Calculated properties

Q: What does HSE06+D3(BJ) give for S in C2/m?
A: The volume of the unit cell (16 atoms) is 365.6 Å³ and the volume per atom is 22.85 Å³.

Q: What does BEEF-vdW give for AlV4S8 in F-43m?
A: The unit cell volume is 928.2 Å³ and the number of atoms in the cell is 52.

Q: What does DFT (r2SCAN) give for MgSc2S4 in Fd-3m?
A: The conventional cell volume is 1212 Å³ and the number of formula units Z is 8.

Q: What does MACE-MPA-0 (machine-learned potential) give for Mn2Fe3Al4 in P-3m1?
A: The unit cell volume (9 atoms) is 110.8 Å³.

Q: What does DFT (r2SCAN) give for V2NiSi in P42/mmc?
A: The volume of the conventional unit cell (Z = 2) is 96.72 Å³.

Q: What does DFT (PBEsol) give for InGaTe3 in P6_1?
A: The unit cell volume is 982.9 Å³ and the number of atoms in the cell is 30.

Task: estimate the DFT (r2SCAN) result for WSb6O12 in R-3.
Answer: volume of the unit cell (hexagonal axes) 1161 Å³ and number of formula units Z 3

Q: What does BEEF-vdW give for Re3FeB4 in Pm (remark: doubtful)?
A: The cell volume V is 77.64 Å³ and the number of atoms in the cell is 8.

Task: estimate the DFT (r2SCAN) result for Cs2ZnSnTe4 in I-42m.
Answer: conventional cell volume (16 atoms) 626.9 Å³

Task: estimate the PET-OMat-S (machine-learned potential) result for ordered Mg0.5Hg0.5PbTe2 in P2/m.
Answer: cell volume V (8 atoms) 253.5 Å³

Q: What does PET-OMat-S (machine-learned potential) give for TaTiN2 in Imm2?
A: The unit cell volume is 82.83 Å³ and the number of atoms in the cell is 8.

Task: estimate the r2SCAN+rVV10 result for NiGaTe in R-3m.
Answer: cell volume (hexagonal axes, 18 atoms) 345.1 Å³

Q: What does DFT (PBEsol) give for LiCuF2 in P6_3/mmc?
A: The cell volume (8 atoms) is 73.80 Å³.

Task: estimate the r2SCAN+rVV10 result for Sr4SiAs4 in P4_2/nmc.
Answer: unit cell volume (Z = 2) 513.5 Å³

Q: What does HSE06+D3 give for InOBr in Pmmn?
A: The unit cell volume (6 atoms) is 124.3 Å³ and the volume per atom is 20.72 Å³.

Q: What does r2SCAN+rVV10 give for Pd2SnBi2 in P21/m?
A: The unit cell volume (Z = 4) is 454.8 Å³.